We ran r²SCAN with HSE06 band edges on Te on Sb's site in ZnSb2O4 (P42/mbc) (remark: further charges may be stable) and found that its (-/3-) CTL above the VBM is 3.07 eV and its (-/3-) CTL below the CBM is 0.56 eV. When Tl2ReBr2F4 (C2/m, no. 12) is calculated with r²SCAN+rVV10, the hull distance is 41 meV atom⁻¹, the atomization energy per atom is 3.84 eV/atom, the mass per unit volume is 7.26 g/cm^3 and the ΔHf (incl. SOC) is -1.654 eV/atom. When CrPt5P (chromium platinum phosphide) (P4/mmm, no. 123) (spins antiparallel between neighbouring (110) planes) is calculated with PBEsol+SOC, the N(E) within ~0.4 eV of EF is 0.746 states/eV per atom, the largest on-site spin moment is 2.938 μB, the largest single-atom μ_orb (magnitude) is 0.173 μB and the E − E(FM start) is 80.31 meV per Cr atom. When BaLa2O4 (C2/c) is calculated with DFT (r2SCAN), the ΔE(VB1–VB2) is 0.00 eV. When In2AsP (I-42d) is calculated with r²SCAN+rVV10 and r²SCAN, the directionally averaged high-frequency permittivity is 11.02. When Li3Cr4O8 (lithium chromium oxide) (P1, no. 1) is calculated with r²SCAN+U, the calculated electronic band gap is 0.10 eV. We ran hybrid DFT (HSE06) on In2PbCl2Br2 (C2/m, no. 12) and found that its calculated minimum direct energy gap is 2.586 eV. We ran DFT (r2SCAN) on ordered Ba0.25Sr0.75NbO3 (P4/mmm, no. 123) and found that its width of the hyperbolic region is 0.00 eV and its ⟨ε2^inter⟩ (800–2500 nm) is 0.27. We ran DFT (r2SCAN) on LaCoC2 (Cc) and found that its La 5d partial density of states at the Fermi level per eV per La atom is 0.064, its La 4f partial density of states at the Fermi level per eV per La atom is 0.012, its Co 3d partial density of states at the Fermi level per eV per Co atom is 0.18 and its C 2p partial density of states at the Fermi level per eV per C atom is 0.028. We ran DFT (r2SCAN) on Cu5GaSi (copper gallium silicide) (Cmcm, no. 63) and found that its unscreened Drude plasma energy is 5.76 eV, its lowest principal unscreened plasma frequency is 5.31 eV, its lowest plasmon energy is 15.55 eV, its negative of the ratio of the real to the imaginary part of the permittivity at 633 nm is 0.57, its absorptance averaged over the solar spectrum in the opaque limit is 32 % and its light transmittance τv of a 10 nm layer is 23 %. We ran DFT (r2SCAN) on a dilute Cu dopant in Ca2Zn15Ga2 intermetallic (R-3m, no. 166) (remark: it replaces Zn; with a chemical potential of -0.11 eV for the replaced atom) and found that its solution energy referenced to the solute's elemental chemical potential is -0.30 eV. When Hf3Pd2In3 intermetallic (P-62m, no. 189) is calculated with DFT (r2SCAN), the bulk modulus B0 is 125 GPa. When ordered Cs0.5Rb1.5KSb (P3m1, no. 156) is calculated with r²SCAN+rVV10, the effective mass of electrons is 0.19 m_e. We ran DFT (PBEsol) on Pb2CrReO6 (Fm-3m) (remark: doubtful) and found that its cell length a is 7.810 Å, its mass per unit volume is 10.44 g/cm^3 and its nearest-neighbor distance averaged over all atoms is 2.113 Å. When Y3Hg4Al2 (C2/m) is calculated with hybrid DFT (HSE06), the formation enthalpy is -0.57 eV/atom. We ran DFT (r2SCAN) on Sr2Au4Al3Sn intermetallic (P-4m2, no. 115) and found that its average volume of strontium atoms by Bader partitioning is 18.9 Å³, its average volume of gold atoms by Bader partitioning is 31.9 Å³, its average volume of aluminum atoms by Bader partitioning is 10.7 Å³ and its average volume of tin atoms by Bader partitioning is 23.5 Å³. We ran DFT (r2SCAN) on HfSn2S6 (hafnium tin sulfide) (C2/m, no. 12) (remark: doubtful: it includes the strain energy of another functional's geometry) and found that its formation enthalpy is -0.91 eV/atom. When B1 potassium fluoride is calculated with PET-OMat, harmonic, on a structure that the potential relaxed and DFT didn't, the transverse optical phonon frequency at the Γ point is 169 cm^-1. Experimentally, KF (Fm-3m) has a zone-centre TO phonon of 191 cm⁻¹ (300 K, absorption spectra). We ran DFT (r2SCAN) on a nearest-neighbor Se_Si–In_Si pair in silicon and found that its lowest energy found relative to the nearest-neighbour configuration for defects 3.85 Å apart in charge state +1 is 0.96 eV, its lowest energy found relative to the nearest-neighbour configuration for defects 4.52 Å apart in charge state +1 is 1.05 eV and its lowest energy found relative to the nearest-neighbour configuration for defects 5.45 Å apart in charge state +1 is 1.13 eV. When the (1 0 -1) face of BaLaBS4 (P21/m, no. 11) (terminated by B over S) is calculated with DFT (r2SCAN), the outward displacement of the outermost B atoms relative to the slab centre is -0.39 Å. When La3CuO6 (lanthanum copper oxide) (P2/m, no. 10) is calculated with DFT (r2SCAN), the ratio of bulk modulus to shear modulus is 2.41, the speed of sound (longitudinal) is 5.57 km s⁻¹, the speed of sound (transverse waves) is 2.88 km s⁻¹, the Debye-averaged speed of sound is 3.22 km s⁻¹, the Debye characteristic temperature is 390 K and the glass limit of κ_lat is 1.0 W/(m K). When Al_In in amorphous InGaZnO4 is calculated with hybrid DFT (HSE06) (remark: this method failed its lab check; a learned potential made the glass; the carrier often lies away from the defect), the CTL standard deviation across sites, (+1/0), relative to E_VBM is 0.33 eV. We ran DFT (r2SCAN) on Na3PaU2N6 (sodium protactinium uranium nitride) (C2/m, no. 12) and found that its electron density-of-states effective mass is 11 m_e, its Nc at 300 K is 9e+20 cm^-3, its energy separation to the next conduction band of the same spin is 0.00 eV, its hole effective mass mp* is 20 m_e, its density of states effective mass of holes is 22 m_e and its valence-band effective DOS at 300 K is 2.6e+21 cm^-3. We ran DFT (r2SCAN) on Zr2Ni3As3 (zirconium nickel arsenide) (Pnma, no. 62) and found that its formation enthalpy is -0.86 eV/atom.